First-principles data

Mo$_7$Nb$_3$ [No. 12] by r2SCAN → cell volume V (Z = 2) 325.6 Å³
Y$_2$PTe [No. 166] by optB88-vdW → cell volume V (hexagonal axes) 309.8 Å³, number of atoms in the cell 12
NbNaS$_2$ [No. 194] by r2SCAN → cell volume V (8 atoms) 143.0 Å³, volume per atom 17.88 Å³
AuHfF$_6$ [No. 225] by PBEsol → cell volume V (Z = 4) 615.0 Å³
BaCdS2 [Pnma] by PBEsol → cell volume V (16 atoms) 410.5 Å³
Al$_6$Se$_7$ [No. 11] by r2SCAN → cell volume V 559.6 Å³, number of formula units Z 2
Cu2ZnIn2Se5 [Cm] by r²SCANh → cell volume V (20 atoms) 482.8 Å³
PdAuSn8 [C222] by PBE → cell volume V 509.5 Å³, number of atoms in the cell 20
NiAgAsCl [No. 160] by SevenNet-0 (machine-learned potential) (remark: doubtful: it relaxed to a cell whose proportions differ from the given one's by over 8%) → cell volume V (hexagonal axes, Z = 3) 215.3 Å³
In$_2$Cu$_3$Ag$_3$ [No. 6] by PET-OMAD-S (machine-learned potential) → cell volume V (Z = 1) 125.6 Å³
AgHf [No. 129] by BLYP → cell volume V (Z = 2) 81.41 Å³
TiZrLi$_2$O$_4$ [No. 119] by r2SCAN → cell volume V (16 atoms) 154.2 Å³
MnCoS2 [R-3m] by PET-OMat-S (machine-learned potential) → cell volume V (hexagonal axes) 178.0 Å³, number of atoms in the cell 12
CdHg3Se3Te [Amm2] by LDA → cell volume V 478.9 Å³, number of formula units Z 2
GeSiC2 [R3m] by PBEsol → cell volume V (hexagonal axes) 138.7 Å³, number of formula units Z 3, volume per atom 11.56 Å³
VTa$_2$C$_2$ [No. 166] by PET-OMat-S (machine-learned potential) → cell volume V (hexagonal axes, 15 atoms) 180.5 Å³
ScGaN2 [P-3m1] by PBEsol → cell volume V (12 atoms) 123.8 Å³, volume per atom 10.32 Å³
ErUTe4 [Imm2] by r²SCAN+rVV10 → cell volume V 362.3 Å³, number of atoms in the cell 12
Zn$_4$TcZr$_5$ [No. 123] by r2SCAN → cell volume V (Z = 1) 182.7 Å³
BaCaBiSbO6 [R3] by r2SCAN → cell volume V (hexagonal axes) 448.6 Å³, number of formula units Z 3, volume per atom 14.95 Å³
ScBeON [No. 29] by r²SCANh → cell volume V 150.1 Å³, number of formula units Z 4
Ca$_{10}$Cr$_4$O$_{25}$P$_2$ [No. 1] by r²SCAN+U → cell volume V (41 atoms) 547.8 Å³
Sc6WO12 [R-3] by r2SCAN → cell volume V (hexagonal axes, Z = 3) 645.8 Å³
Ti$_2$Ba$_3$O$_7$ [No. 42] by r2SCAN → cell volume V (48 atoms) 691.7 Å³, volume per atom 14.41 Å³